First-principles data

Crystal & Space group & System & Theory & Remark & Result \\
\hline
LaHfSbO$_{5}$ & P2/m & - & r2SCAN+rVV10 & - & formation energy -3.07 eV/atom \\
3C-SiC (110) covered by Zr$_{2}$Si & - & - & r2SCAN with HSE06 band edges & this method failed its lab check & electron barrier 0.60 eV; hole barrier 1.62 eV \\
full-Heusler NbRu$_{2}$Ga & - & in the NbRu$_{2}$Al lattice & WC & - & density of states within about 0.2 eV of the Fermi level 0.072 states/eV per atom \\
Na$_{3}$Fe$_{3}$(PO$_{4}$)$_{4}$ & C2/c & - & r2SCAN+U shifted to the HSE06 gap & - & refractive index at 589 nm (along b) 1.72; refractive index at 589 nm (along c) 1.73; refractive index at 589 nm (along a) 1.77 \\
CuCrTiS$_{4}$ & Pnma & - & r²SCAN & - & distance to the next valence band of its spin 0.05 eV \\
CaAgSi & P-6m2 & - & r²SCAN & - & mean Bader charge (Ca) 1.39 e; mean Bader charge (Ag) -0.64 e; mean Bader charge (Si) -0.75 e \\
La2Ti2SiO9 & C2/m & Ti vacancy, site 4g at 0 0.24 0 & HSE & - & transition level above valence band (+1/0) 1.44 eV; transition level below conduction band (+1/0) 2.81 eV; transition level above valence band (0/-1) 1.53 eV; transition level below conduction band (0/-1) 2.72 eV \\
YPt3As & I4mm & - & r²SCAN & - & field gradient Vzz (Y) 3.78 ×10²¹ V/m²; field gradient's asymmetry (Y) 0.00; field gradient Vzz (As) -4.91 ×10²¹ V/m²; field gradient's asymmetry (As) 0.00; quadrupole coupling size (As) 37.0 MHz; highest NQR line (As) 18.5 MHz \\